Calculated properties

Mg5CaP4 in No. 164, neutral point defect V_P (next to 7 Mg), 40-atom cell, from the pure elements; DFT (r2SCAN); defect formation enthalpy ΔHf 3.7 eV
ordered Cs1.5K0.5ThS3 in No. 12; r2SCAN+rVV10; E_above_hull 14 meV atom⁻¹; atomisation energy per atom 4.81 eV/atom; ρ_calc 4.66 g cm⁻³; SOC-corrected formation energy -1.937 eV/atom
F-43m CuI(110)/P-4m2 InGaAs2(112) [zincblende (110)] interface, lattice match 2; r2SCAN+rVV10 (remark: not checked against measurements); valence band offset of the film with respect to the substrate 0.22 eV; conduction band offset of the film with respect to the substrate 1.52 eV
CrB-type CaSi; DFT (r2SCAN); elastic modulus c44 39.5 GPa; elastic modulus c55 54.4 GPa; elastic modulus c66 36.2 GPa